Computed values

Task: estimate the r²SCAN result for RaSi(PO4)2 [No. 12].
Answer: me* at 21° from c 0.53 mₑ and electron mass transverse to that direction 0.47 mₑ

Q: What does r²SCAN give for Cd(SH)Cl [No. 31]?
A: The energy separation between the two highest valence bands is 0.40 eV.

Q: What does r2SCAN and r2SCAN+rVV10 give for SiSe2 [No. 140]?
A: The electronic part of the relative permittivity (εel) is 4.55, the ionic permittivity is 1.22, the refractive index is 2.13, the n_max − n_min is 0.486, the below-bandgap Fresnel reflectance is 0.131 and the electronic polarisability is 11.7 Å³ per formula unit.

Q: What does r²SCAN give for Tl3HfF7 [No. 160]?
A: The K/G is 3.33, the longitudinal acoustic velocity is 2.46 km s⁻¹, the transverse acoustic velocity is 1.14 km s⁻¹, the mean acoustic wave velocity is 1.28 km s⁻¹, the characteristic Debye temperature Θ is 143 K and the amorphous limit of the lattice thermal conductivity is 0.37 W m-1 K-1.

Q: What does r²SCAN give for Y4In [No. 87]?
A: The average volume per atom is 30.1 Å^3/atom.

Task: estimate the r2SCAN+rVV10 result for neutral antisite W on the Mo sublattice in WTiMo2Te8 [No. 187] (48-atom cell, from the pure elements).
Answer: ΔEf 0.66 eV

Task: estimate the r²SCAN result for La4CSeS2 [No. 10] (on the lattice of Y4CSeS2).
Answer: e-ph coupling constant 0.391 and average distance an electron travels between collisions at 300 K 7.263 nm

Task: estimate the r2SCAN+SOC result for electrons in ZnInGaSe3S [P1].
Answer: largest ratio of power factor to scattering time at 300 K 1.7 ×10¹⁰ W/(m K² s), largest ratio of power factor to scattering time at 600 K 4.7 ×10¹⁰ W/(m K² s) and largest ratio of power factor to scattering time at 900 K 11 ×10¹⁰ W/(m K² s)

Q: What does r2SCAN+U+rVV10 give for RbCuMnBr6 [No. 5]?
A: The distance to the convex hull is 85 meV atom⁻¹ and the calculated density is 3.90 g cm⁻³.

Task: estimate the r²SCAN result for BiCd2O2(AsO4) [No. 36].
Answer: highest thickness-shear piezoelectric coupling K² 4.5 %, maximum effective transverse piezoelectric stress constant of a clamped thin film 0.80 C/m2 and largest energy harvesting figure of merit e31,f²/ε 4.1 GPa

Task: estimate the r2SCAN+rVV10 result for K2ReOBr5 [No. 107].
Answer: Br 4p orbital occupancy per atom 5.4 and normalized first moment of the occupied Br 4p projected density of states about the VBM -2.83 eV

Q: What does r²SCAN give for Co4ZnGa5 [P4/mmm]?
A: The Co 3d orbital occupancy per atom is 8.0, the Co 3d-band center vs. EF (occupied states) is -1.90 eV, the Zn 3d orbital occupancy per atom is 9.9, the Zn 3d-band center vs. EF (occupied states) is -8.34 eV, the Ga 4s orbital occupancy per atom is 1.1 and the Ga 4s-band center vs. EF (occupied states) is -7.69 eV.

Q: What does HSE give for Sc substituting for Pb in Pb3Ga3Ge2SbO14 [P321] (1 in 6)?
A: The theoretical widest gap in the density of states around EF is 4.053 eV and the theoretical energy gap between occupied and unoccupied states is 0.000 eV.

Task: estimate the r²SCAN result for TbFe2B2 [I4/mmm].
Answer: formation enthalpy -0.34 eV atom⁻¹

Q: What does r2SCAN+rVV10 give for Ba2CaS3 [No. 164]?
A: The NN Ca–S separation is 2.94 Å and the NN Ba–S separation is 3.15 Å.

Q: What does r2SCAN+rVV10 give for Ba2CuO2Br [No. 166]?
A: The zz component of the Br electric-field-gradient tensor in its principal axis system is 2.05 ×10²¹ V/m², the electric field gradient asymmetry η at the bromine nucleus is 0.00, the Br NQCC (absolute value) is 15.3 MHz and the position of the highest-frequency peak in the bromine NQR spectrum is 7.66 MHz.

Task: estimate the r²SCAN result for Nb8In [No. 139].
Answer: superconducting energy gap 1.5 meV, relative spread of the superconducting gap 31 %, superconducting London penetration depth 62 nm, coherence length in the superconducting state 26 nm, Sommerfeld constant γ including the electron-phonon factor (1 + λ) 43 mJ/(K² mol of formula units) and density of states at the Fermi level for both spins 1.01 per eV per atom

Task: estimate the r²SCAN result for CsSb(PO4)2 [P-3] (at 600 K).
Answer: median phonon group velocity (heat-carrying modes, κ_max direction) 1.8 km s⁻¹ and median lifetime of heat-carrying phonons along the direction of highest thermal conductivity 1.2 ps

Task: estimate the r²SCAN result for Cu2GaAlS4 [No. 121].
Answer: highest thickness-shear piezoelectric coupling K² 0.2 %, maximum effective transverse piezoelectric stress constant of a clamped thin film 0.09 C/m2 and largest energy harvesting figure of merit e31,f²/ε 0.1 GPa

Q: What does r2SCAN+rVV10 give for Sr3Ti2O7(001)/CuAlTe2(001)?
A: The ideal work of separation is 0.29 J/m2, the minimum interfacial distance is 2.78 Å and the interfacial dipole energy is -1.38 eV.

Q: What does r2SCAN+D3(BJ) give for Ga3AlSe3S [No. 156]?
A: The 50th-percentile optical transition energy is 5.495 eV.

Task: estimate the r2SCAN+rVV10 result for SiTe [C2].
Answer: electron effective mass along the b axis 0.20 mₑ, electron effective mass at 9° from the a axis 0.43 mₑ and electron effective mass at 9° from the normal to the ab plane 1.6 mₑ

Task: estimate the r²SCAN result for LiScPtSn [No. 216] (+3% biaxial strain in the (001) plane).
Answer: average volume per atom 17.6 Å^3/atom

Task: estimate the GGA-PBEsol result for ZrCuSn [No. 186] (+0.5% biaxial strain in the (0001) plane).
Answer: lowest zone-centre optic mode frequency (negative when imaginary) 91.01 cm^-1